Computed values

hexagonal Ni<sub>3</sub>Mo<sub>2</sub>Si [P6<sub>3</sub>/mmc, no. 194]
functional: r²SCAN
volume of the conventional unit cell: 144.4 Å³
number of formula units Z: 2